DFT results

crystal & symmetry & case & functional & remark & result \\
\hline
ThNd$_7$ & Fm$\bar{3}$m, no. 225 & - & r2SCAN+rVV10 & - & mean atomic volume 34.2 Å³ per atom \\
Fe$_2$Hf$_3$Sc$_2$ & C2/m, no. 12 & - & r2SCAN & - & C46 1.3 GPa \\
Au$_2$NiF$_{12}$ & R$\bar{3}$, no. 148 & - & r2SCAN+rVV10 & the magnetic order is undecided & highest magnetic moment on any atom 1.68 Bohr magnetons; saturation magnetisation μ_0M_s 0.13 T; energy of the lowest non-ferromagnetic order relative to the ferromagnetic state 0.0 meV per magnetic atom \\
SrInGa & P3m1 & - & PBEsol & - & mass density 5.503 g/cc; mean nearest-neighbour (NN) spacing 2.926 angstrom; cell length a 4.649 angstrom; c 4.389 angstrom; ⟨d$_{NN}$⟩ (Sr site, 12-fold coordination) 3.467 angstrom \\
Ti$_6$Ba$_2$O$_{11}$N$_2$ & Cm, no. 8 & - & r2SCAN & - & high-frequency dielectric constant ε$_∞$ 5.78; ionic contribution to the dielectric constant 36.3; refractive index 2.40; linear birefringence 0.376; below-gap reflectance 0.170; electronic polarizability volume 39.6 Å³ per formula unit \\
SnTiO$_4$ & I4$_1$md, no. 109 & Cl$_{\mathrm{O}}$, Wyckoff site 8b, x = 0, y = 0.2, z = 0.24 & r2SCAN with HSE06 band edges & further charges may be stable & emission bandwidth at 300 K for hole capture by a center of charge 0 0.60 eV \\
AgPt$_8$Fe$_2$ & C2/m, no. 12 & - & r2SCAN & - & V$_{zz}$(Fe) -1.47 ×10²¹ V/m²; EFG asymmetry parameter η at the Fe site 0.25; V$_{zz}$(Ag) -1.73 ×10²¹ V/m² \\
PuCs$_4$Cl$_6$ & Cmce, no. 64 & - & r2SCAN+U & - & average Bader volume of Cs 39.1 Å³; average Bader volume of Pu 23.6 Å³; average Bader volume of Cl 36.9 Å³ \\
TlUP$_2$O$_8$ & P$\bar{3}$m1, no. 164 & - & r2SCAN+U & - & mean atomic volume 17.5 Å³ per atom \\
Pd$_{12}$Mn$_3$Mo & P4/mmm, no. 123 & - & r2SCAN+SOC & - & Mo orbital moment for magnetization along the c axis -0.006 Bohr magnetons; m$_L$(Mo) with spins along the a direction -0.001 Bohr magnetons \\
Ga$_3$Co$_4$Mn & Pmmm, no. 47 & - & r2SCAN & - & magnetic moment per atom 0.64 μ_B/atom \\
ZrMg$_2$N$_2$ & P$\bar{3}$m1, no. 164 & - & r2SCAN+rVV10 & - & magnitude of C$_Q$(Zr) 1.29 MHz; Zr NQR frequency ν$_{NQR}$ (highest line) 0.387 MHz; V$_{zz}$(N) 0.40 ×10²¹ V/m²; EFG asymmetry parameter η at the N site 0.00; magnitude of C$_Q$(N) 0.196 MHz; N NQR frequency ν$_{NQR}$ (highest line) 0.147 MHz \\
KLiWBr6 & P-31c & - & r2SCAN+U+rVV10 & - & m*$_{DOS}$ (electrons) 1.1 m0; effective conduction band density of states (300 K) 3.1e+19 cm^-3; energy distance to the next-lowest conduction band with the same spin orientation 0.00 eV; absolute energy difference between the majority- and minority-spin conduction band edges 1.12 eV; hole effective mass 3.2 m0; m*$_{DOS}$,h 3.3 m0 \\
Zn$_2$IrMo & P4mm, no. 99 & - & r2SCAN & - & density of states at the Fermi energy 0.36 per eV per atom \\
zirconium triselenide & P2$_1$/m, no. 11 & Sb$_{\mathrm{Se}}$, 2e site at (0.61, 0.25, 0.83), most favorable growth conditions for the defect & r2SCAN+rVV10 with HSE06 band edges & - & formation energy for E$_F$ in the middle of the band gap 1.60 eV \\
W2B on AlSb(001) & - & - & r2SCAN with HSE06 band edges & this method failed its lab check & Schottky barrier height for electrons 0.83 eV; Schottky barrier height for holes 0.74 eV \\
Cu$_3$AgO$_2$ & R$\bar{3}$m, no. 166 & V$_{\mathrm{Cu}}$ & r2SCAN with HSE06 band edges & - & acceptor level (0/−1) above E$_v$ 0.12 eV; acceptor level (0/−1) below E$_c$ 1.83 eV \\
NiBaSi$_3$ & Cmcm, no. 63 & - & r2SCAN & - & unscreened plasma energy of the conduction electrons 4.17 eV; lowest principal unscreened plasma frequency 2.86 eV; lowest plasmon energy 13.75 eV; plasmonic figure of merit −ε′/ε″ at 633 nm 0.02; solar absorptance α$_s$ (opaque) 43 %; visible light transmittance of a 10 nm film 28 % \\
Rb2LiEuBr6 & Fm-3m & - & r2SCAN+rVV10 & - & m*$_{DOS}$ (electrons) 5.3 m0; effective conduction band density of states (300 K) 3.1e+20 cm^-3; energy distance to the next-lowest conduction band with the same spin orientation 4.16 eV; hole effective mass 2.0 m0; m*$_{DOS}$,h 5.2 m0; hole effective density of states (Nv) at 300 K 3e+20 cm^-3 \\
beryllium hypophosphite & P4$_1$2$_1$2, no. 92 & Al$_{\mathrm{Be}}$ & HSE06 & - & donor level (+1/0) above E$_v$ 5.78 eV; donor level (+1/0) below E$_c$ 1.74 eV; acceptor level (0/−1) above E$_v$ 5.84 eV; acceptor level (0/−1) below E$_c$ 1.68 eV \\
Sb(01$\bar{1}$2)/monolayer ZrS$_2$ contact & - & - & r2SCAN+rVV10 & - & unrelaxed W$_{sep}$ 0.367 J/m^2; work function Φ of the contact 4.409 eV \\
InZr$_2$S & R3m, no. 160 & - & PBEsol & - & wavenumber of the lowest-lying optical phonon at the Brillouin zone centre (negative if imaginary) 84.78 1/cm; phonon-limited basal-plane resistivity at 300 K 28.10 micro-ohm cm; c-axis electron-phonon resistivity at 300 K 92.21 micro-ohm cm; λ$_{ep}$ 0.393; electron mean free path at 300 K 4.866 nm \\
BaRh2In & R-3m & (11-20) surface, 4.6 Å film & r2SCAN+SOC & doubtful: it includes the strain energy of another functional's geometry & surface formation energy 0.99 J/m^2 \\
Al$_2$Ga$_6$Sc & P2$_1$/c, no. 14 & - & r2SCAN & - & CIELAB lightness L* 88; CIE 1976 a* coordinate 1; yellowness (b*) 1; chroma (C*$_{ab}$) 2 \\
monoclinic zirconium dioxide & - & F$_{\mathrm{i}}$–La$_{\mathrm{Zr}}$ & r2SCAN & La_Zr–F_i(+1) can rearrange into a lower defect; the host may rearrange around La_Zr–F_i(+1); a lower state of La_Zr–F_i(+1) may be missing; the host may rearrange around La_Zr–F_i(0) & donor level (+1/0) above E$_v$ -0.08 eV \\
ordered Ga$_{0.25}$Al$_{0.75}$N & Cm, no. 8 & conduction electrons & PBEsol on HSE06 bands & - & ħω_max 110 meV \\
Li6MnFe2O6 & C2/m & - & HSE06 & - & max. abs. magnetic moment per Mn atom (within atomic spheres) 4.18 Bohr magnetons; max. abs. magnetic moment per Fe atom (within atomic spheres) 3.41 Bohr magnetons; max. abs. magnetic moment per O atom (within atomic spheres) 0.12 Bohr magnetons \\
Ti3W4 & R-3m & (0001) surface, 12.7 Å film & r2SCAN+SOC & - & electron work function 4.54 eV \\
Co$_2$TiSc & Fm$\bar{3}$m, no. 225 & - & r2SCAN & - & C11 243 GPa; C12 72.0 GPa; C44 72.6 GPa \\
CsNdS2 & P63/mmc & (0001) surface & r2SCAN+rVV10 & may be polar & surface formation energy 1.29 J/m^2 \\
non-crystalline Te$_{53}$As$_{35}$S$_{12}$ & - & - & r2SCAN+rVV10 & a learned potential made the glass; this method failed its lab check; its conductivities tend to be low & Allen–Feldman thermal conductivity κ$_{AF}$ at T = 600 K 0.132 W/m-K \\
B2 ZnGd & - & - & r2SCAN & - & optical dielectric constant (real part, 633 nm) 0.45; dielectric loss factor ε″ at 633 nm wavelength 20 \\